TiAg3 in Fm-3m was studied in PBEsol, where its volume of the conventional unit cell equals 263.0 Å³ and its number of atoms in the cell equals 16.

W3MoO12 in I4mm was studied in PBEsol, where its volume of the conventional unit cell equals 445.9 Å³, its number of formula units Z equals 2 and its volume per atom equals 13.94 Å³.

MnFe2Cu2In in Cmc21 was studied in PBE, where its volume of the conventional unit cell equals 335.8 Å³, its number of formula units Z equals 4 and its volume per atom equals 13.99 Å³.

Ag2CuSn in Pmn21 was studied in PBEsol, where its volume of the conventional unit cell (Z = 2) equals 134.2 Å³.

Within PET-OMat-S (machine-learned potential), C15 HfZn2 is found to have a volume of the conventional unit cell of 396.6 Å³, a number of formula units Z of 8 and a volume per atom of 16.52 Å³.

Bi4Se5 in C2/m was studied in r²SCAN+rVV10, where its volume of the conventional unit cell (18 atoms) equals 541.8 Å³.

Ca3AtI5 in R3 was studied in r²SCAN+D3(BJ), where its volume of the conventional unit cell (hexagonal axes, 27 atoms) equals 1107 Å³.

Within LDA, GaBAsSb in R3m is found to have a volume of the conventional unit cell (hexagonal axes, Z = 3) of 237.7 Å³.

Within PBEsol, rhombohedral perovskite LAO is found to have a volume of the conventional unit cell (hexagonal axes, Z = 6) of 324.5 Å³ and a volume per atom of 10.82 Å³.

Within PBEsol, AlRh7Ni6Ag2 in I-42m is found to have a volume of the conventional unit cell of 407.3 Å³ and a number of formula units Z of 2.

Within HSE03+SOC, PtCuAgZn in P4mm is found to have a volume of the conventional unit cell (4 atoms) of 58.48 Å³.

VO in Pmmn was studied in r²SCAN+U, where its volume of the conventional unit cell (4 atoms) equals 40.04 Å³.

Within r2SCAN, CaAu3In3 in Pmmn is found to have a volume of the conventional unit cell of 320.2 Å³ and a number of atoms in the cell of 14.

Within optB88-vdW, Li2PdGa in F-43m is found to have a volume of the conventional unit cell of 229.7 Å³, a number of atoms in the cell of 16 and a volume per atom of 14.36 Å³.

Ti7B12Sb2 in P-6m2 was studied in r2SCAN, where its volume of the conventional unit cell equals 227.8 Å³ and its number of formula units Z equals 1.

InAs (indium arsenide) in P42/mnm was studied in LDA, where its volume of the conventional unit cell (8 atoms) equals 235.0 Å³.